We ran r2SCAN meta-GGA on ordered Mo3Ge0.5Si0.5 (space group Pm-3) and found that its density of states within about 0.2 eV of the Fermi level is 0.473 states/eV per atom.
We ran r2SCAN meta-GGA on CaCoGa (space group P4/nmm) and found that its Neel temperature is 272 K, its mean field temperature is 519 K, its Curie Weiss temperature is -742 K and its magnon bandwidth is 256 meV.
We ran r2SCAN meta-GGA on BeP2 (space group C2/c) and found that its lattice constant a is 10.05 Å, its lattice constant b is 10.05 Å, its lattice constant c is 7.917 Å and its β of the conventional cell is 108.4 °.
We ran HSE06 hybrid DFT on C8H4O4Zn (space group P2_1/c) and found that its theoretical band gap is 4.76 eV.
We ran r2SCAN meta-GGA on Sc3Cu2Ga (space group P4/mmm) and found that its volume is 17.5 Å³ per atom.
We ran r2SCAN meta-GGA on Au7In2SnSb2 (space group C2/m) and found that its electrons per atom (filled shells, Sn 5s) is 1.7, its band centre from the Fermi level (filled shells, Sn 5s) is -7.24 eV, its electrons per atom (filled shells, Sn 5p) is 2.8, its band centre from the Fermi level (filled shells, Sn 5p) is -4.07 eV, its electrons per atom (filled shells, Sb 5s) is 1.8 and its band centre from the Fermi level (filled shells, Sb 5s) is -9.19 eV.
When Tl2CdCl2F2 (space group I4/mmm) is calculated with r2SCAN meta-GGA, the r2SCAN gap without the coupling is 3.17 eV.
We ran r²SCAN+rVV10 on BaP4Te2 (space group Pnma) (absolute temperature 600 K) and found that its lattice thermal conductivity within one 100 nm grain (a) is 0.46 W/(m K), its lattice thermal conductivity within one 100 nm grain (b) is 2.2 W/(m K) and its lattice thermal conductivity within one 100 nm grain (c) is 0.41 W/(m K).
When the 119Sn Mössbauer spectrum of Os3Sn7 (space group Im-3m) is calculated with r2SCAN meta-GGA, the mean isomer shift against CaSnO3 or SnO2 is 1.89 mm/s.
When HfV4O6 (space group Pnma) (double counting: following, bands: pbesol, kelvin: 600) is calculated with PBEsol+DMFT at 600 K, the magnetic ions' share of the states at the poorer edge of the gap by DMFT, taken as 0 if there is no gap or a wide band sets it is 62 %.
We ran r2SCAN meta-GGA on a Br substitutional on S (site 2 of 6) in a sheet of W4MoS6Te4 (1/18 substitution) and found that its lattice constant a is 3.334 Å, its lattice constant b is 28.81 Å, its height between the outermost atoms is 4.029 Å, its mean distance from the doped site to its 3 nearest neighbours is 2.650 Å and its change in area per atom is 0.921 %.
We ran r²SCAN+rVV10 shifted to the HSE06 gap on LaPSe4 (space group P2_1/m) and found that its theoretical onset above band gap is 0.48 eV, its onset of direct absorption at 10 per μm is 3.09 eV, its direct absorption at 589 nm is 0.00 per μm and its efficiency of an ideal solar cell 0.5 μm thick by direct absorption is 12.1 %.
When a Te vacancy in InSiTe (space group R-3m) (growth conditions giving the lowest defect formation energy) is calculated with r²SCAN+rVV10 with HSE06 band edges, the formation energy with Fermi level in mid gap is 0.63 eV.
We ran r²SCAN+rVV10 on Nb7Se12 (space group C2/m) and found that its volume is 21.4 Å³ per atom.
We ran r²SCAN+D3(BJ)-ATM on SrCaZr2N4 (space group P4mm) and found that its theoretical band gap is 1.80 eV.
When Ca2Zn2Ga (space group C2/c) is calculated with r2SCAN meta-GGA, the width of hyperbolic range is 0.00 eV and the mean interband ε2 from 800 to 2500 nm is 46.
We ran r2SCAN meta-GGA on the (121) surface of SrPdCu (space group Imma) and found that its work function is 2.61 eV.
When Y5W2C7 (space group Cmmm) is calculated with r2SCAN meta-GGA, the shear modulus is 91.7 GPa, the Young's modulus is 230 GPa, the Poisson ratio is 0.26, the density is 7.30 g/cm³, the hydrostatic bulk modulus is 157 GPa and the universal anisotropy index is 0.84.
We ran r2SCAN meta-GGA on Sr2NiZn2As3 (space group P6_3/mmc) and found that its states at the Fermi level is 0.31 per eV per atom.
When AgPoF6 (space group Fm-3m) is calculated with r2SCAN meta-GGA, the absorption of a small sphere in water (400 to 700 nm) is 2.3 μm²/μm³ and the absorption of a small sphere in water (700 to 1350 nm) is 46 μm²/μm³.
When In4Se3 (space group Pnnm) is calculated with r²SCAN+rVV10, the density-of-states mass of the electrons is 0.21 mₑ, the density-of-states mass of the holes is 0.52 mₑ, the electrons' least distance to the next band, among the states near their edge is 0.14 eV, the electron mass in the lightest direction is 0.15 mₑ, the electron mass in the heaviest direction is 0.19 mₑ and the distance from the electrons' edge to the other spin's is 0.00 eV.
When interstitial S in orthorhombic AgGaS2 is calculated with r²SCAN with HSE06 band edges, the zero phonon line (electron capture at charge +1) is 1.71 eV, the relaxation energy (electron capture at charge +1) is 0.43 eV, the emission peak if radiative (electron capture at charge +1) is 1.28 eV and the emission width at 300 K (electron capture at charge +1) is 0.36 eV.
We ran r2SCAN meta-GGA on YGaGe (space group I4_1md) and found that its electrons per atom (filled shells, Ge 4s) is 1.2, its band centre from the Fermi level (filled shells, Ge 4s) is -10.11 eV, its electrons per atom (filled shells, Ge 4p) is 3.0 and its band centre from the Fermi level (filled shells, Ge 4p) is -4.05 eV.
We ran HSE06 hybrid DFT on HgTiCl3 (space group P-1) and found that its sizes of the largest moments within atomic spheres (Ti) is 0.81 μB.